Computed values

Formula, Space group, Case, Method, Remark, Result
monoclinic ZrO2, P2_1/c, defect pair of La at the Zr position and La at the Zr position, HSE06 hybrid DFT, -, total magnetization for charge state q = -2 0 μ_B
β-Ga2O3, C2/m, defect pair of an O vacancy and Al at the Ga position, HSE06 hybrid DFT, -, total magnetization for charge state q = 0 0 μ_B
diamond cubic Si, -, substitutional Pt dopant, HSE06 hybrid DFT, -, total magnetization for charge state q = +2 0 μ_B; total magnetization for charge state q = +1 1 μ_B
ZrHfO4, Pc, "defect pair of W at the Hf position and La at the Zr position, alloy with ordered site occupancy", HSE06 hybrid DFT, La_Zr–W_Hf(-7) may not be converged; some electrons of La_Zr–W_Hf(-7) may be the host's own; the host may rearrange around La_Zr–W_Hf(-7), total magnetization for charge state q = -7 0 μ_B
4H-SiC, P63mc, Al on Si's site next to As on Si's site, HSE06 hybrid DFT, -, total magnetization for charge state q = 0 0 μ_B
zinc blende InP, F-43m, defect pair of S at the P position and O at the P position, HSE06 hybrid DFT, the host may rearrange around O_P–S_P(0), total magnetization for charge state q = 0 0 μ_B
fluorite CaF2, -, defect pair of Na at the Ca position and Na at the Ca position, HSE06 hybrid DFT, -, total magnetization for charge state q = -1 1 μ_B; total magnetization for charge state q = -2 0 μ_B
CuAu-I ordered InGaAs2, P-4m2, "Sn on In's site, an ordered alloy", HSE06 hybrid DFT, -, total magnetization for charge state q = +1 0 μ_B
hexagonal BN, -, C at the N position, HSE06 hybrid DFT, -, total magnetization for charge state q = +1 0 μ_B; total magnetization for charge state q = 0 1 μ_B; total magnetization for charge state q = -1 0 μ_B
monoclinic HfO2, P2_1/c, defect pair of Lu at the Hf position and La at the Hf position, HSE06 hybrid DFT, the host may rearrange around La_Hf–Lu_Hf(+1), total magnetization for charge state q = +1 1 μ_B